VO2F (Imma)
functional: HISS
cell volume V (Z = 4): 192.4 Å³
volume per atom: 12.02 Å³

β-GeN₂Sr₂
functional: r2SCAN
cell volume V: 752.0 Å³
number of formula units Z: 8

Ca₃O₁₂SrZr₄ (P4₂mc, no. 105)
functional: PBEsol
cell volume V (40 atoms): 522.0 Å³
volume per atom: 13.05 Å³

wolframite InO₄Ta
functional: r2SCAN
cell volume V: 145.9 Å³
number of atoms in the cell: 12
volume per atom: 12.16 Å³

Ag₂GeS₂Se₂Sr (P2₁2₁2, no. 18)
functional: PBEsol
cell volume V: 373.7 Å³
number of formula units Z: 2

PbCdSn2Se4 (P2/m)
functional: PBEsol
cell volume V (Z = 1): 207.1 Å³
volume per atom: 25.88 Å³

InN₃Sc₂ (I4/mmm, no. 139)
functional: vdW-DF-cx
cell volume V: 141.1 Å³
number of formula units Z: 2

Ge₃Ta₅ (I4/mcm, no. 140)
functional: r2SCAN
cell volume V (32 atoms): 527.0 Å³
volume per atom: 16.47 Å³

BrNNaTi (R3m, no. 160)
functional: PBEsol
cell volume V (hexagonal axes): 189.8 Å³
number of formula units Z: 3

Ag₂GaO₄Ti (C2/m, no. 12)
functional: MACE-MPA-0 (machine-learned potential)
cell volume V: 201.8 Å³
number of formula units Z: 2

ZrTi5Co4Si6 (Amm2)
functional: r2SCAN
cell volume V: 440.2 Å³
number of formula units Z: 2

N₅Nb₄ (I4/m, no. 87)
functional: MACE-MPA-0 (machine-learned potential)
cell volume V: 206.1 Å³
number of formula units Z: 2